cubic AuCuLaMg (F-43m, cubic), Au-197 Moessbauer spectrometry | r²SCAN | quadrupole splitting ΔE_Q of Au 0.00 mm/s
cubic AgAuCaIn (F-43m, cubic), Au-197 Moessbauer spectrometry | r²SCAN | quadrupole splitting ΔE_Q of Au 0.00 mm/s